First-principles data

Within HSE06, a substitutionally disordered alloy of Mo(S$_{0.25}$Te$_{0.75}$)$_2$ in P6$_3$/mmc is found to have a theoretical band gap with spin-orbit coupling of 1.24 eV, a theoretical least direct gap of 1.67 eV and a theoretical gap bowing of 0.29 eV.
TaZn$_2$Y$_2$N$_5$ in Cmc2$_1$ was studied in r2SCAN, where its magnetic moment equals 0.00 μB per atom.
The (001) surface of Ca2Rh3As3 in Immm was studied in r2SCAN, where its surface energy equals 0.73 J/m².
Zn$_2$RuMg$_8$ in C2/m was studied in r2SCAN, where its shear modulus equals 24.5 GPa, its Young's modulus equals 62.7 GPa, its Poisson ratio equals 0.28, its density equals 3.37 g/cm³, its hydrostatic bulk modulus equals 47.0 GPa and its universal anisotropy index equals 1.9.
AgBaSb in P$\bar{6}$m2 was studied in r²SCAN+rVV10, where its shear modulus equals 29.1 GPa, its Young's modulus equals 72.1 GPa, its Poisson ratio equals 0.24, its density equals 6.50 g/cm³, its hydrostatic bulk modulus equals 43.8 GPa and its universal anisotropy index equals 0.31.
Within r²SCAN+rVV10, Ac2CdBr8 in C2/m is found to have a layer ionisation energy of 7.32 eV, a layer electron affinity of 3.51 eV, a layer thickness between outermost nuclei of 4.51 Å, a layer spacing in the crystal of 6.49 Å and a shortest contact between layers of 3.76 Å.
A substitutional carbon impurity at the selenium site ($\mathrm{C_{Se}}$) (site 2 of 3) in wurtzite-stannite CdCu$_2$SiSe$_4$ (1-in-16 replacement) was studied in HSE06 (remark: doubtful: it includes the strain energy of another functional's geometry), where its substitution energy equals 4.52 eV.
GeTaSe$_4$ in C2/m was studied in r²SCAN+rVV10, where its states at Fermi level with spin-orbit coupling equals 0.34 per eV per atom.
Within r²SCAN+rVV10, amorphous SnO2 (remark: a learned potential made the glass) is found to have a harmonic heat capacity (100 K) of 0.154 J/(g K), a harmonic heat capacity (150 K) of 0.231 J/(g K), a harmonic heat capacity (200 K) of 0.292 J/(g K), a harmonic heat capacity (250 K) of 0.338 J/(g K), a harmonic heat capacity (300 K) of 0.372 J/(g K) and a harmonic heat capacity (400 K) of 0.416 J/(g K).
SnZn$_2$SiP$_4$ in I$\bar{4}$ was studied in HSE06 + SOC, where its undoped Seebeck coefficient (a, 900 K) equals 113 μV/K.
Within r2SCAN, a (001)-oriented PaC$_2$ surface in I4/mmm (outermost layer C, subsurface Pa) is found to have a surface energy of 1.71 J/m².
Sn$_2$Zn$_2$HgTe$_5$ in Imm2 was studied in HSE06, where its formation energy equals -0.22 eV per atom.